First-principles data

According to DFT (r2SCAN), CoRh4Ga5 (space group P4/mmm) has an orbital-resolved DOS at E_F for Co 3d (eV⁻¹ per Co atom) of 0.48, an orbital-resolved DOS at E_F for Rh 4d (eV⁻¹ per Rh atom) of 0.31, an orbital-resolved DOS at E_F for Ga 4s (eV⁻¹ per Ga atom) of 0.042 and an orbital-resolved DOS at E_F for Ga 4p (eV⁻¹ per Ga atom) of 0.12.
At the DFT (r2SCAN) level, Ti4GeAs7 (space group Pm) shows an orbital-resolved DOS at E_F for Ti 3d (eV⁻¹ per Ti atom) of 0.42, an orbital-resolved DOS at E_F for Ge 4s (eV⁻¹ per Ge atom) of 0.031, an orbital-resolved DOS at E_F for Ge 4p (eV⁻¹ per Ge atom) of 0.070, an orbital-resolved DOS at E_F for As 4s (eV⁻¹ per As atom) of 0.019 and an orbital-resolved DOS at E_F for As 4p (eV⁻¹ per As atom) of 0.13.
At the DFT (r2SCAN) level, MgNi2Ga2 (space group P4/mbm) shows an orbital-resolved DOS at E_F for Ni 3d (eV⁻¹ per Ni atom) of 0.37, an orbital-resolved DOS at E_F for Ga 4s (eV⁻¹ per Ga atom) of 0.051 and an orbital-resolved DOS at E_F for Ga 4p (eV⁻¹ per Ga atom) of 0.22.
According to DFT (r2SCAN), Pd7InAs2 (space group I4/mmm) has an orbital-resolved DOS at E_F for Pd 4d (eV⁻¹ per Pd atom) of 0.29, an orbital-resolved DOS at E_F for In 5s (eV⁻¹ per In atom) of 0.097, an orbital-resolved DOS at E_F for In 5p (eV⁻¹ per In atom) of 0.16, an orbital-resolved DOS at E_F for As 4s (eV⁻¹ per As atom) of 0.052 and an orbital-resolved DOS at E_F for As 4p (eV⁻¹ per As atom) of 0.52.
At the DFT (r2SCAN) level, MgTiCu4In2 (space group P4/mmm) shows an orbital-resolved DOS at E_F for Ti 3d (eV⁻¹ per Ti atom) of 0.70, an orbital-resolved DOS at E_F for Cu 3d (eV⁻¹ per Cu atom) of 0.047, an orbital-resolved DOS at E_F for In 5s (eV⁻¹ per In atom) of 0.014 and an orbital-resolved DOS at E_F for In 5p (eV⁻¹ per In atom) of 0.18.
At the DFT (r2SCAN) level, NiPt2Cu (space group R-3m) shows an orbital-resolved DOS at E_F for Ni 3d (eV⁻¹ per Ni atom) of 0.93, an orbital-resolved DOS at E_F for Pt 5d (eV⁻¹ per Pt atom) of 0.61 and an orbital-resolved DOS at E_F for Cu 3d (eV⁻¹ per Cu atom) of 0.17.
According to r²SCAN+rVV10, AgMnTe4 (space group C2/m) has an orbital-resolved DOS at E_F for Ag 4d (eV⁻¹ per Ag atom) of 0.054, an orbital-resolved DOS at E_F for Mn 3d (eV⁻¹ per Mn atom) of 0.27, an orbital-resolved DOS at E_F for Te 5s (eV⁻¹ per Te atom) of 0.013 and an orbital-resolved DOS at E_F for Te 5p (eV⁻¹ per Te atom) of 0.44.
At the DFT (r2SCAN) level, YbSnTeO6 (space group P312) shows an orbital-resolved DOS at E_F for Yb 5d (eV⁻¹ per Yb atom) of 0.023, an orbital-resolved DOS at E_F for Yb 4f (eV⁻¹ per Yb atom) of 3.39, an orbital-resolved DOS at E_F for Sn 5s (eV⁻¹ per Sn atom) of 0.032, an orbital-resolved DOS at E_F for Sn 5p (eV⁻¹ per Sn atom) of 0.004, an orbital-resolved DOS at E_F for Te 5s (eV⁻¹ per Te atom) of 0.15 and an orbital-resolved DOS at E_F for Te 5p (eV⁻¹ per Te atom) of 0.003.